First-principles data

| Formula | Space group | Method | Theoretical Eg^dir − Eg (TASK) [eV] |
|---|---|---|---|
| tetragonal Na2Li4Br3Cl3 | P4mm, #99 | TASK | 0.04 |
| rhombohedral MgTiN2 | R-3m, #166 | TASK | 1.04 |
| monoclinic BeMo2O7 | C2, #5 | TASK | 0.60 |
| epsilon-VO(PO4) | Cc | TASK | 0.03 |
| β-Ag2MoO4 | - | TASK | 0.14 |
| rhombohedral KVWBr6 | R3, #146 | TASK | 0.00 |
| tetragonal AgGaSiSe4 | I-4, #82 | TASK | 0.23 |
| orthorhombic CsRbYF5 | C2221, #20 | TASK | 0.02 |
| orthorhombic Y2Te3 | Pnma, #62 | TASK | 0.00 |
| SrAl2ThO6 | P4/mmm | TASK | 0.00 |
| Cs2PdSb2 | Cmcm | TASK | 0.15 |
| ferruccite (NaBF4) | Cmcm | TASK | 0.25 |
| BeCN2 | I-4m2 | TASK | 0.53 |